Calculated properties

tetragonal Zr2PdAu3 [P4mm], Cd_{Pd} center, 1 in 4 by AM05 → DOS near E_F (about ±0.4 eV) 0.493 states/eV per atom